DFT results

crystal  functional  spin moment per Co atom [μ_B]
calcite-type CoCO<sub>3</sub>  r2SCAN0  2.68